Simulation summary

InP/MgS0.5Se0.1875Te0.3125 interface on InP(110); HSE06 + spin-orbit coupling (remark: this method failed a lab check: barrier for electrons); electron barrier from the first layer into the second 0.855 eV
Rh2 Si3 Y2 (Cmcm); DFT (r2SCAN); unscreened plasma energy of free electrons 2.98 eV; least unscreened plasma energy over polarisations 2.24 eV; lowest plasmon 17.11 eV; plasmonic quality −ε1/ε2 at 633 nm 0.13; sunlight absorbed by an opaque piece 47 %; daylight through a 10 nm film 30 %
Bi2 Ca2 O2 S3 (C2/m); r²SCAN shifted to the HSE06 gap; refractive index at 589 nm (at 5° from c) 2.44; refractive index at 589 nm (nearly perpendicular to the bc plane) 3.27; refractive index at 589 nm (along b) 3.36
La4 P1 Rh1 S2 (P2/m); r²SCAN+rVV10; permittivity at 633 nm (ε1) 8.4; permittivity at 633 nm (ε2) 8.1
Ag2 Cu2 O6 Te1 (C2/m); DFT (r2SCAN); elastic constant (C46) -1.5 GPa
Ga4Sb3As (P-43m), at 600 K; r²SCAN+rVV10; cubic forces at classical thermal displacements percent of harmonic 24; four phonon percent of heat carrying phonons scattering 23; tunnelling percent of conductivity 2
As3 Sc4 Te1 (Cmmm); DFT (r2SCAN); mean phonon frequency (Sc) 191 cm-1; mean phonon frequency (As) 165 cm-1; mean phonon frequency (Te) 125 cm-1
Mg2MoO4 (Fd-3m); r²SCAN+U; net magnetic moment 0.00 μB/atom
NiAuCuIn (P42/mmc); MACE-MPA-0 (machine-learned potential); volume 15.3 Å³/atom
Al2 S5 Zn2 (P21), valence-band holes; r²SCAN + spin-orbit coupling; Seebeck coefficient at 300 K (doping 1e+18 per cm³) 596 μV/K; Seebeck coefficient at 300 K (doping 1e+19 per cm³) 399 μV/K; Seebeck coefficient at 300 K (doping 1e+20 per cm³) 211 μV/K; Seebeck coefficient at 300 K (doping 1e+21 per cm³) 77 μV/K
N2 Ti1 Zr2 (C2/m); DFT (r2SCAN); resistivity times mean free path along worst axis 29.6 ×10⁻¹⁶ Ω m²
P1 Rh1 Y2 (Amm2); DFT (r2SCAN); plasma frequency 1.15 eV; rms Fermi velocity 2.72 ×10⁵ m/s; resistivity times mean free path 113 ×10⁻¹⁶ Ω m²; lowest plasma frequency 0.66 eV; highest plasma frequency 1.37 eV; resistivity times mean free path along best axis 75.2 ×10⁻¹⁶ Ω m²